First-principles data

## K2LiSbO4 [I-4]
r²SCAN shifted to the HSE06 gap results
energy at which direct absorption first reaches 1 per micrometre: 4.68 eV
computed onset energy in excess of the band gap E_g: 0.02 eV
energy at which direct absorption first reaches 10 per micrometre: 5.11 eV
α_dir(589 nm): 0.00 per μm
ideal PCE at 0.5 μm absorber thickness (direct transitions only): 0.0 %

## C22H16N2O8 [#2]
r²SCAN+rVV10 shifted to the HSE06 gap results
energy at which direct absorption first reaches 1 per micrometre: 3.23 eV
computed onset energy in excess of the band gap E_g: 0.00 eV
energy at which direct absorption first reaches 10 per micrometre: 3.25 eV
α_dir(589 nm): 0.00 per μm
ideal PCE at 0.5 μm absorber thickness (direct transitions only): 2.7 %

## RbNa2NpO5 [#71]
r²SCAN shifted to the HSE06 gap + SOC results
energy at which direct absorption first reaches 1 per micrometre: 2.94 eV
computed onset energy in excess of the band gap E_g: 0.20 eV
energy at which direct absorption first reaches 10 per micrometre: 4.20 eV
α_dir(589 nm): 0.00 per μm
ideal PCE at 0.5 μm absorber thickness (direct transitions only): 4.9 %

## Li6H4O [#63]
r²SCAN shifted to the HSE06 gap results
energy at which direct absorption first reaches 1 per micrometre: 5.11 eV
computed onset energy in excess of the band gap E_g: 0.31 eV
energy at which direct absorption first reaches 10 per micrometre: 5.27 eV
α_dir(589 nm): 0.00 per μm
ideal PCE at 0.5 μm absorber thickness (direct transitions only): 0.0 %

## CsMnP4O12 [#4]
r²SCAN+U shifted to the HSE06 gap results
energy at which direct absorption first reaches 1 per micrometre: 4.11 eV
computed onset energy in excess of the band gap E_g: 0.54 eV
energy at which direct absorption first reaches 10 per micrometre: 4.43 eV
α_dir(589 nm): 0.00 per μm
ideal PCE at 0.5 μm absorber thickness (direct transitions only): 0.2 %

## Bi2O2(C4O4) [#12]
r²SCAN+rVV10 shifted to the HSE06 gap results
energy at which direct absorption first reaches 1 per micrometre: 4.00 eV
computed onset energy in excess of the band gap E_g: 0.60 eV
energy at which direct absorption first reaches 10 per micrometre: 4.60 eV
α_dir(589 nm): 0.00 per μm
ideal PCE at 0.5 μm absorber thickness (direct transitions only): 0.0 %

## NaCaZnScSi4O12 [C2]
r²SCAN shifted to the HSE06 gap results
energy at which direct absorption first reaches 1 per micrometre: 6.91 eV
computed onset energy in excess of the band gap E_g: 0.29 eV
energy at which direct absorption first reaches 10 per micrometre: 7.37 eV
α_dir(589 nm): 0.00 per μm
ideal PCE at 0.5 μm absorber thickness (direct transitions only): 0.0 %

## PrSmO2Cl2 [#99]
r²SCAN shifted to the HSE06 gap results
remark: 4f levels left out
energy at which direct absorption first reaches 1 per micrometre: 6.69 eV
computed onset energy in excess of the band gap E_g: 0.62 eV
energy at which direct absorption first reaches 10 per micrometre: 6.91 eV
α_dir(589 nm): 0.00 per μm
ideal PCE at 0.5 μm absorber thickness (direct transitions only): 0.0 %

## C30H30ClNO6S [#1]
r²SCAN+rVV10 shifted to the HSE06 gap results
energy at which direct absorption first reaches 1 per micrometre: 4.06 eV
computed onset energy in excess of the band gap E_g: 0.40 eV
energy at which direct absorption first reaches 10 per micrometre: 4.62 eV
α_dir(589 nm): 0.00 per μm
ideal PCE at 0.5 μm absorber thickness (direct transitions only): 0.1 %

## Na6InF12 [R-3]
r²SCAN shifted to the HSE06 gap results
energy at which direct absorption first reaches 1 per micrometre: 3.68 eV
computed onset energy in excess of the band gap E_g: 0.57 eV
energy at which direct absorption first reaches 10 per micrometre: 4.04 eV
α_dir(589 nm): 0.00 per μm
ideal PCE at 0.5 μm absorber thickness (direct transitions only): 1.1 %

## MgV6O5F19 [#1]
r²SCAN+U+rVV10 shifted to the HSE06 gap results
energy at which direct absorption first reaches 1 per micrometre: 2.76 eV
computed onset energy in excess of the band gap E_g: 0.03 eV
energy at which direct absorption first reaches 10 per micrometre: 3.45 eV
α_dir(589 nm): 0.00 per μm
ideal PCE at 0.5 μm absorber thickness (direct transitions only): 2.9 %

## C6H6OS4 [#9]
r²SCAN+rVV10 shifted to the HSE06 gap results
energy at which direct absorption first reaches 1 per micrometre: 3.90 eV
computed onset energy in excess of the band gap E_g: 0.22 eV
energy at which direct absorption first reaches 10 per micrometre: 4.12 eV
α_dir(589 nm): 0.00 per μm
ideal PCE at 0.5 μm absorber thickness (direct transitions only): 0.1 %